r2SCAN+rVV10 with HSE06 band edges predicts that the hexagonal BeO(11-20)/rhombohedral GeTe(11-20) heterointerface has a valence offset (film less substrate) of -3.74 eV and a conduction offset (film less substrate) of 5.15 eV.
HSE06 predicts that Cd2Se3Te2Zn3 (R3m) (2 GPa) has a volume of 26.8 Å³/atom.
r2SCAN+rVV10 gives Br8Hg2LaRb (P-1) an energy above hull of 86 meV/atom, a cohesive energy of 2.83 eV/atom, a density of 4.93 g/cm³ and a formation energy with spin-orbit coupling of -1.296 eV/atom.
r2SCAN+rVV10 predicts that AgCl6CsIr (P312) has a site moments (Ag) of 0.18 μB, a site moments (Ir) of 0.34 μB and a site moments (Cl) of 0.05 μB.
r2SCAN+rVV10 gives La4N2Sb3Sr2 (I4/mmm) a colour CIELAB (L*) of 63, a colour CIELAB (a*) of 3, a colour CIELAB (b*) of -8 and a colour CIELAB (C*) of 8.
r2SCAN+rVV10 gives C18H8N4Se2Te2 (P-1) an elastic constant (C45) of -1.4 GPa, an elastic constant (C46) of 1.7 GPa and an elastic constant (C56) of 1.0 GPa.
r2SCAN gives Pd5Se2 (C2/c) a formation energy of -0.21 eV/atom.
r2SCAN predicts that AgCuNa4P2 (C2/m) has an electrons per atom (filled shells, Cu 3d) of 9.8, a band centre from the valence band top (filled shells, Cu 3d) of -2.42 eV, an electrons per atom (filled shells, Ag 4d) of 9.8, a band centre from the valence band top (filled shells, Ag 4d) of -4.75 eV, an electrons per atom (filled shells, P 3p) of 4.5 and a band centre from the valence band top (filled shells, P 3p) of -1.83 eV.
r2SCAN predicts that CuLa2S4 (P21/m) has a width of hyperbolic range of 1.23 eV and a mean interband ε2 from 800 to 2500 nm of 0.38.
r2SCAN+rVV10 gives tetragonal ZnP2(001) on tetragonal MgF2(110) a work of separation of 0.299 J/m², a shortest distance across of 2.19 Å and an interface dipole of 0.119 eV.
r2SCAN gives Cr3Si-type AsV3(100) surface (terminated by a half layer of V, with V2As beneath) a tensile surface stress averaged over directions of 2.7 N/m.
r2SCAN predicts that Ca4HfN8Nb3 (R-3m) has a width of hyperbolic range of 0.15 eV and a mean interband ε2 from 800 to 2500 nm of 3.7.
r2SCAN gives Al5C3N (P63/mmc) (at 600 K) a lattice thermal conductivity within one 100 nm grain (a) of 7.2 W/(m K), a lattice thermal conductivity within one 100 nm grain (b) of 7.2 W/(m K) and a lattice thermal conductivity within one 100 nm grain (c) of 5.7 W/(m K).
r2SCAN+rVV10 with HSE06 band edges gives the tetragonal Ca4Sb2O(001)/tetragonal ZrSiO4(110) heterointerface a valence offset (film less substrate) of 5.46 eV and a conduction offset (film less substrate) of 0.33 eV.
r2SCAN+rVV10 gives a-Sb–Se–S (40 at.% Sb, 38 at.% Se and 22 at.% S) (remark: a learned potential made the glass; this method failed its lab check; its conductivities tend to be low) a Allen-Feldman thermal conductivity (600 K) of 0.184 W/(m K).
WC predicts that As2AuCuSr2 (P-6m2) has a theoretical band gap of 0.00 eV.